DFT results

When a V_As center in hexagonal Li2Ba2SbAs (space group P-6m2) is calculated with hybrid DFT (HSE06), the (+2/+1) thermodynamic transition level above the valence band edge is 0.47 eV, the (+2/+1) thermodynamic transition level below the conduction band edge is 0.87 eV, the (+1/0) thermodynamic transition level above the valence band edge is 1.33 eV and the (+1/0) thermodynamic transition level below the conduction band edge is 0.01 eV.
When hexagonal YCuGa (space group P-6m2) is calculated with DFT (r2SCAN), the plasma energy ħω_p is 4.80 eV, the rms band velocity at the Fermi level is 5.77 ×10⁵ m/s, the product of resistivity and mean free path is 13.2 ×10⁻¹⁶ Ω m², the ħω_p,min is 3.88 eV, the ω_p,max is 6.25 eV and the resistivity–mean free path product along the best axis is 7.38 ×10⁻¹⁶ Ω m².
We ran r²SCAN+rVV10 on orthorhombic K2PtTe2 (space group Immm) and found that its band-gap shift per unit pressure is 4.9 meV/GPa, its calculated volume deformation potential of the band gap a_V is -0.13 eV, its calculated change in the smallest direct energy gap per unit volumetric strain is -0.73 eV and its bulk modulus of elasticity is 26.7 GPa.
We ran DFT (r2SCAN) on TaNb2SiC4 (space group P3m1) (at 4.5 GPa) and found that its softest optical mode frequency at q = 0 (negative if unstable) is 77.93 cm-1.
We ran DFT (r2SCAN) on orthorhombic ZrGaSi (space group Cmcm) and found that its principal component of the electric field gradient at the zirconium site is 0.93 ×10²¹ V/m², its asymmetry parameter η of the Zr EFG tensor is 0.10, its Zr quadrupolar coupling constant C_Q (absolute value) is 3.96 MHz, its highest zero-field quadrupole resonance frequency of the Zr nuclei is 1.19 MHz, its principal component of the electric field gradient at the gallium site is -3.31 ×10²¹ V/m² and its asymmetry parameter η of the Ga EFG tensor is 0.22.
When MgCdSn2As4 (space group I-4) is calculated with r²SCAN+rVV10, the lattice thermal conductivity κ_a at room temperature from r2SCAN BTE calculations is 7.63 W/m-K, the b-axis κ_l at room temperature obtained by solving the BTE with the r²SCAN functional is 7.63 W/m-K, the phonon thermal conductivity along the c axis at room temperature from r2SCAN Boltzmann transport calculations is 7.31 W/m-K, the Λ at κ_cum/κ_L = 0.5 (r2SCAN phonon BTE, 300 K) is 217.5 nm, the directionally averaged lattice thermal conductivity κ_l at room temperature for a monoisotopic composition (Peierls–Boltzmann equation, r2SCAN) is 7.63 W/m-K and the four-phonon scattering rate of heat-carrying phonons normalized to their total rate at room temperature (Boltzmann equation, r2SCAN functional) is 13.9 %.
We ran DFT (r2SCAN) on orthorhombic LaFe2GeC (space group Cmcm) and found that its largest spin magnetic moment in an atom-centered sphere is 2.32 μB and its energy difference E_non-AM − E_AM between the most stable non-altermagnetic and altermagnetic orders is -178 meV per magnetic atom.
When the bcc Fe (110) surface is calculated with r²SCAN+rVV10, the work function is 5.0 eV. Experimentally, the (110) surface of Fe (Im-3m) has a work function of 5 eV (single crystal, (110) face).
We ran DFT (r2SCAN) on RhPb2 (space group I4/mcm) and found that its reflectance at 450 nm is 58 %, its reflectance at 550 nm is 59 %, its reflectance at 633 nm is 63 % and its reflectance at 650 nm is 63 %.
When tetragonal Sc2AuCd (space group P4/mmm) is calculated with DFT-PBEsol, the volume per atom is 20 Å^3/atom.
We ran DFT (r2SCAN) on CaScHf3N5 (space group P63mc) and found that its bulk modulus is 216 GPa.
We ran r²SCAN+U+rVV10 shifted to the HSE06 gap on trigonal KPbCrCl6 (space group P312) and found that its refractive index at 589 nm (E ⊥ c) is 1.91 and its refractive index at 589 nm for light polarized along c is 1.83.